DFT results

magnesium selenate in I-4, #82 / r2SCAN+D3(BJ) / energy difference ΔE with respect to the Cmcm phase: 104.2 meV/atom
BrI in P63/mmc, #194 / HSE06+D3(BJ) (remark: doubtful: it includes the strain energy of another functional's geometry) / energy difference ΔE with respect to the Cmcm phase: 559.6 meV/atom